Simulation summary

Q: What does r2SCAN with HSE06 band edges give for a dysprosium vacancy in half-Heusler DyPdBi (remark: 4f levels left out)?
A: The transition level above valence band (0/-1) is 0.01 eV, the transition level below conduction band (0/-1) is 0.23 eV, the transition level above valence band (-1/-2) is 0.03 eV, the transition level below conduction band (-1/-2) is 0.21 eV, the transition level above valence band (-2/-3) is 0.08 eV and the transition level below conduction band (-2/-3) is 0.16 eV.

Task: estimate the DD-RSH-CAM result for silicon replacing phosphorus in CaP (P-62m, #189) (site 2e at 0 0 0.3).
Answer: transition level above valence band (+1/0) 0.29 eV, transition level below conduction band (+1/0) 0.88 eV, transition level above valence band (0/-1) 0.72 eV and transition level below conduction band (0/-1) 0.45 eV

Q: What does r²SCAN give for a pair made of a sulfur vacancy and titanium replacing molybdenum in 2H-MoS2?
A: The transition level above valence band (0/-1) is 0.03 eV and the transition level above valence band (-1/-2) is 0.46 eV.

Q: What does r²SCAN give for Ba on Hf's site next to In on Hf's site in monoclinic HfO2 (P21/c) (remark: the host may rearrange around Ba_Hf–In_Hf(0); the host may rearrange around Ba_Hf–In_Hf(-1))?
A: The transition level above valence band (0/-1) is 0.24 eV.

Task: estimate the HSE06 result for Al on Pb's site in Rb2PbO3 (Pnma).
Answer: transition level above valence band (+1/0) 1.65 eV, transition level below conduction band (+1/0) 1.09 eV, transition level above valence band (0/-1) 1.99 eV and transition level below conduction band (0/-1) 0.75 eV

Q: What does r2SCAN with HSE06 band edges give for vanadium replacing hafnium in Ba2Hf3O8 (C2/m, #12) (site 4h at 0 0.26 0.5)?
A: The transition level above valence band (+1/0) is 2.77 eV, the transition level below conduction band (+1/0) is 2.93 eV, the transition level above valence band (0/-1) is 3.66 eV, the transition level below conduction band (0/-1) is 2.05 eV, the transition level above valence band (-1/-2) is 4.59 eV and the transition level below conduction band (-1/-2) is 1.11 eV.

Task: estimate the HSE06 result for the aluminum–vacancy pair in diamond cubic Si.
Answer: transition level above valence band (+1/0) 0.22 eV, transition level below conduction band (+1/0) 0.92 eV, transition level above valence band (0/-1) 0.41 eV, transition level below conduction band (0/-1) 0.74 eV, transition level above valence band (-1/-2) 0.87 eV and transition level below conduction band (-1/-2) 0.27 eV

Task: estimate the r2SCAN with HSE06 band edges result for Ce on Ba's site in BaSiN2 (Cmce).
Answer: transition level above valence band (+2/+1) 0.36 eV, transition level below conduction band (+2/+1) 3.76 eV, transition level above valence band (+1/0) 2.98 eV, transition level below conduction band (+1/0) 1.14 eV, transition level above valence band (0/-1) 3.61 eV and transition level below conduction band (0/-1) 0.52 eV

Task: estimate the HSE06 result for Mg on Al's site in Cu2Al2TeS3 (C2).
Answer: transition level above valence band (0/-1) 0.11 eV and transition level below conduction band (0/-1) 2.27 eV

Q: What does DD-RSH-CAM give for bromine replacing oxygen in β-Ga2O3 (site 4i at 0.16 0 0.61) (remark: further charges may be stable)?
A: The transition level above valence band (+1/0) is 5.70 eV and the transition level below conduction band (+1/0) is 0.03 eV.

Task: estimate the r2SCAN+rVV10 with HSE06 band edges result for hydrogen in an interstitial position in MgZnSe2 (Pmn21, #31).
Answer: transition level above valence band (+1/-1) 1.61 eV and transition level below conduction band (+1/-1) 1.40 eV

Q: What does r2SCAN with HSE06 band edges give for tungsten replacing aluminum in wurtzite AlN (P63mc, #186)?
A: The transition level above valence band (0/-1) is 4.72 eV, the transition level below conduction band (0/-1) is 0.88 eV, the transition level above valence band (-1/-2) is 5.55 eV and the transition level below conduction band (-1/-2) is 0.05 eV.

Q: What does HSE06 give for nickel replacing zirconium in Ba6SrZr(BO3)6 (R-3, #148) (remark: further charges may be stable)?
A: The transition level above valence band (-3/-4) is 5.36 eV and the transition level below conduction band (-3/-4) is 0.52 eV.

Task: estimate the HSE06 result for the fluorine self-interstitial in α-CaF2.
Answer: transition level above valence band (0/-1) 1.97 eV and transition level below conduction band (0/-1) 7.48 eV

Task: estimate the r2SCAN with HSE06 band edges result for F on O's site in LaCuOSe (P4/nmm) (remark: further charges may be stable).
Answer: transition level above valence band (+1/0) 2.69 eV and transition level below conduction band (+1/0) 0.02 eV

Task: estimate the HSE06 result for magnesium replacing aluminum in GaAl2Sb3 (Cc, #9) (site 4a at 0.0 0.42 1.0).
Answer: transition level above valence band (0/-1) 0.03 eV and transition level below conduction band (0/-1) 1.56 eV

Q: What does r2SCAN with HSE06 band edges give for a titanium vacancy in TiO2(B) (site 4i at 0.19 0 0.78)?
A: The transition level above valence band (-1/-2) is 2.10 eV, the transition level below conduction band (-1/-2) is 2.28 eV, the transition level above valence band (-2/-4) is 2.18 eV and the transition level below conduction band (-2/-4) is 2.20 eV.

Q: What does HSE06 give for Eu on Ca's site in CaMgGe2O6 (C2/c)?
A: The transition level above valence band (+1/0) is 3.43 eV and the transition level below conduction band (+1/0) is 1.74 eV.

Q: What does HSE06 give for a pair made of fluorine replacing oxygen and boron replacing magnesium in rock salt MgO (remark: B_Mg–F_O can rearrange into a lower defect)?
A: The transition level above valence band (+2/+1) is 5.20 eV, the transition level below conduction band (+2/+1) is 1.34 eV, the transition level above valence band (+1/0) is 5.53 eV, the transition level below conduction band (+1/0) is 1.01 eV, the transition level above valence band (0/-1) is 6.18 eV and the transition level below conduction band (0/-1) is 0.36 eV.

Q: What does HSE06 give for beryllium replacing carbon in 4H-SiC (site 2a at 0 0 0.19) (remark: further charges may be stable)?
A: The transition level above valence band (+4/+3) is 0.75 eV, the transition level below conduction band (+4/+3) is 2.40 eV, the transition level above valence band (+3/+2) is 0.87 eV, the transition level below conduction band (+3/+2) is 2.27 eV, the transition level above valence band (+2/0) is 1.11 eV and the transition level below conduction band (+2/0) is 2.04 eV.

Q: What does HSE06 give for Ga on Al's site next to Zr on Al's site in alpha-Al2O3 (R-3c)?
A: The transition level above valence band (+1/-1) is 6.07 eV and the transition level below conduction band (+1/-1) is 2.03 eV.

Task: estimate the HSE06 result for aluminum on the cadmium site in AgCd2AlTe4 (I-42m, #121).
Answer: transition level above valence band (+1/0) 1.81 eV and transition level below conduction band (+1/0) 0.02 eV

Task: estimate the DD-RSH-CAM result for an oxygen vacancy in dolomite CaMg(CO3)2.
Answer: transition level above valence band (+2/+1) 4.23 eV, transition level below conduction band (+2/+1) 5.99 eV, transition level above valence band (+1/0) 4.81 eV, transition level below conduction band (+1/0) 5.42 eV, transition level above valence band (0/-1) 8.09 eV and transition level below conduction band (0/-1) 2.14 eV

Q: What does HSE06 give for O vacancy in CaAlO(BO3) (Ccc2) (site 8d at 0.15 0.37 0.73) (remark: further charges may be stable; From another starting structure this defect rearranged the whole cell, so a lower form exists, its energies are upper limits, and its levels may be wrong)?
A: The transition level above valence band (+2/0) is 3.56 eV and the transition level below conduction band (+2/0) is 3.02 eV.

Q: What does HSE06 give for an oxygen vacancy in YZnPO (R-3m, #166) (remark: further charges may be stable)?
A: The transition level above valence band (+2/+1) is 0.36 eV, the transition level below conduction band (+2/+1) is 1.68 eV, the transition level above valence band (+1/0) is 0.95 eV and the transition level below conduction band (+1/0) is 1.09 eV.

Task: estimate the HSE06 result for a zirconium vacancy in Ba3Zr2O7 (I4/mmm, #139).
Answer: transition level above valence band (0/-2) 1.48 eV, transition level below conduction band (0/-2) 3.20 eV, transition level above valence band (-2/-4) 1.66 eV and transition level below conduction band (-2/-4) 3.03 eV

Task: estimate the HSE06 result for F on Se's site in BiSe2 (C2/m) (site 4i at 0.31 0 0.38).
Answer: transition level above valence band (+1/0) 0.79 eV and transition level below conduction band (+1/0) 0.00 eV

Task: estimate the HSE06 result for phosphorus on the cadmium site in chalcopyrite CdGeP2 (I-42d, #122).
Answer: transition level above valence band (+2/+1) 0.18 eV, transition level below conduction band (+2/+1) 1.49 eV, transition level above valence band (+1/0) 0.95 eV, transition level below conduction band (+1/0) 0.72 eV, transition level above valence band (0/-1) 1.14 eV and transition level below conduction band (0/-1) 0.53 eV

Task: estimate the r2SCAN with HSE06 band edges result for cerium replacing silicon in zinc blende GeSi.
Answer: transition level above valence band (+1/0) 0.61 eV, transition level below conduction band (+1/0) 0.49 eV, transition level above valence band (0/-1) 0.65 eV and transition level below conduction band (0/-1) 0.45 eV

Q: What does HSE06 give for S vacancy in sulvanite Cu3VS4 (P-43m) (remark: further charges may be stable)?
A: The transition level above valence band (+1/0) is 0.76 eV and the transition level below conduction band (+1/0) is 1.28 eV.

Task: estimate the r2SCAN+rVV10 with HSE06 band edges result for the selenium self-interstitial in YBiSe3 (P21/m, #11) (remark: further charges may be stable).
Answer: transition level above valence band (+4/+2) 0.25 eV, transition level below conduction band (+4/+2) 1.67 eV, transition level above valence band (+2/0) 0.40 eV, transition level below conduction band (+2/0) 1.52 eV, transition level above valence band (0/-2) 1.40 eV and transition level below conduction band (0/-2) 0.52 eV

Task: estimate the DD-RSH-CAM result for interstitial H in Bi7Nb3O18 (P1).
Answer: transition level above valence band (+1/0) 3.33 eV, transition level below conduction band (+1/0) 0.50 eV, transition level above valence band (0/-1) 3.49 eV and transition level below conduction band (0/-1) 0.35 eV